crystal	space group	functional	remark	result
rhombohedral Rb3Ce3CdS8	R-3m	r²SCAN+rVV10	-	volume of the conventional unit cell (hexagonal axes, 45 atoms) 1322 Å³
tetragonal Hf2CN	P4/mmm	DFT (r2SCAN)	-	volume of the conventional unit cell 48.12 Å³; number of formula units Z 1
cubic Nd4PdGa6Al6	Im-3m	DFT (r2SCAN)	-	volume of the conventional unit cell 668.1 Å³; number of formula units Z 2; volume per atom 19.65 Å³
Cu (copper)	-	PBE+D3	-	volume of the conventional unit cell 45.24 Å³; number of atoms in the cell 4; volume per atom 11.31 Å³
tetragonal CrPt4NiP	P4/mmm	PET-OMat-S (machine-learned potential)	-	volume of the conventional unit cell (Z = 1) 102.1 Å³
Co2SiO4	Pnma	vdW-DF2	-	volume of the conventional unit cell (28 atoms) 317.0 Å³
monoclinic BiAuSe2	C2/m	r²SCAN+rVV10	-	volume of the conventional unit cell (Z = 2) 192.2 Å³
SrScIr2Ga2	P-3m1	rev-vdW-DF2	-	volume of the conventional unit cell (Z = 1) 120.9 Å³; volume per atom 20.14 Å³
cubic USi3 (uranium trisilicide)	Pm-3m	DFT (PBE)	-	volume of the conventional unit cell 65.08 Å³; number of atoms in the cell 4; volume per atom 16.27 Å³
CdCo3O4	R3m	DFT (r2SCAN)	not the ground state	volume of the conventional unit cell (hexagonal axes, 24 atoms) 305.4 Å³
VPd5	Cmmm	SevenNet-0 (machine-learned potential)	-	volume of the conventional unit cell (Z = 2) 180.3 Å³
tetragonal ScMnH8	P-42m	DFT (r2SCAN)	-	volume of the conventional unit cell (Z = 1) 64.70 Å³